## Li4HgP2 [R-3m]
r2SCAN results
volume of the conventional unit cell (hexagonal axes, 21 atoms): 397.8 Å³

## Ir5Ag [P4/mmm]
r2SCAN results
volume of the conventional unit cell: 88.25 Å³
number of atoms in the cell: 6
volume per atom: 14.71 Å³

## ScInN2 [P-4m2]
LDA results
volume of the conventional unit cell: 57.21 Å³
number of atoms in the cell: 4
volume per atom: 14.30 Å³

## rhombohedral Sb [R-3m]
LDA results
volume of the conventional unit cell (hexagonal axes): 174.8 Å³
number of atoms in the cell: 6
volume per atom: 29.14 Å³

## MnPtCoAl [F-43m]
LDA results
volume of the conventional unit cell (Z = 4): 200.1 Å³
volume per atom: 12.51 Å³

## In₂La₂Tl₃RbO₈ [C2/m]
PBEsol results
volume of the conventional unit cell: 547.5 Å³
number of atoms in the cell: 32

## intermetallic TaNi [Pm3̄m]
r2SCAN results
volume of the conventional unit cell (Z = 1): 28.53 Å³

## rutile hafnium(IV) oxide [P4₂/mnm]
SevenNet-0 (machine-learned potential) results
volume of the conventional unit cell (Z = 2): 76.31 Å³

## InAl2P2As [P3m1]
PBEsol results
volume of the conventional unit cell: 136.9 Å³
number of formula units Z: 1

## PbSnSe2 [R3m]
rev-vdW-DF2 results
volume of the conventional unit cell (hexagonal axes): 403.9 Å³
number of atoms in the cell: 12

## YNb6Sn6 [P6/mmm]
PET-OMAD-S (machine-learned potential) results
volume of the conventional unit cell (Z = 1): 270.4 Å³
volume per atom: 20.80 Å³

## InGa4Al2Sb7 [R3m]
r2SCAN results
volume of the conventional unit cell (hexagonal axes): 1259 Å³
number of atoms in the cell: 42

## intermetallic CrAg₃Au₁₂ [P4/mmm]
r2SCAN results
volume of the conventional unit cell: 277.4 Å³
number of atoms in the cell: 16

## AlGaAsSb [Pmm2]
GAM results
volume of the conventional unit cell: 110.8 Å³
number of formula units Z: 1

## intermetallic HfTiZn [P4/nmm]
MACE-MPA-0 (machine-learned potential) results
volume of the conventional unit cell (6 atoms): 108.4 Å³

## barium zirconium tin oxide (Ba₂ZrSnO₆) [P4/mmm]
PET-MAD-S 1.6+D3(BJ) (machine-learned potential) results
volume of the conventional unit cell (10 atoms): 143.7 Å³

## Ag₂SrSiTe₄ [I222]
PET-MAD-S 1.6 (machine-learned potential) results
volume of the conventional unit cell: 488.5 Å³
number of atoms in the cell: 16

## Zn3Cd3Se2Te4 [P3m1]
HSE06 results
volume of the conventional unit cell (12 atoms): 361.1 Å³

## TiP₂S₆ [Fdd2]
LDA results
remark: doubtful: it relaxed to a cell whose proportions differ from the given one's by over 8%
volume of the conventional unit cell (Z = 8): 1682 Å³

## cesium europium fluoride (Cs₂EuF₅) [C2/m]
r2SCAN results
volume of the conventional unit cell (32 atoms): 697.0 Å³

## silver niobium selenide (AgNb₂Se₄) [Pnnm]
r2SCAN results
volume of the conventional unit cell (Z = 2): 307.0 Å³

## Cs3BiO3 [P213]
r2SCAN+rVV10 results
volume of the conventional unit cell (28 atoms): 763.0 Å³

## PdS [P42/mmc]
PBEsol results
volume of the conventional unit cell: 73.49 Å³
number of atoms in the cell: 4
volume per atom: 18.37 Å³

## gadolinium yttrium phosphide (Gd₂Y₃P₄) [P3̄m1]
r2SCAN+rVV10 results
volume of the conventional unit cell: 219.9 Å³
number of formula units Z: 1